crystal & symmetry & method & result \\
\hline
ZrSe2/WSeS van der Waals heterostructure & - & r²SCAN+rVV10 & binding energy E_b 15.60 meV/Å²; vdW gap width 3.425 angstrom; interfacial dipole shift 0.047 eV \\
tetragonal BaCu6P4 & I4/mmm, No. 139 & r2SCAN meta-GGA & density of states at the Fermi level 0.43 per eV per atom \\